Computed values

[rVV10] Cu2ZrCl6 (space group No. 148): volume of the unit cell (hexagonal axes) = 626.6 Å³, number of atoms in the cell = 27
[r²SCAN] La2Th (space group No. 166): cell volume V (hexagonal axes, Z = 3) = 319.9 Å³, volume per atom = 35.55 Å³
[r²SCAN] In2PN (space group No. 160): unit cell volume (hexagonal axes) = 244.6 Å³, number of formula units Z = 3, volume per atom = 20.39 Å³
[r2SCAN+rVV10] CrTi3Se8 (space group No. 166): unit-cell volume (hexagonal axes) = 799.6 Å³, number of formula units Z = 3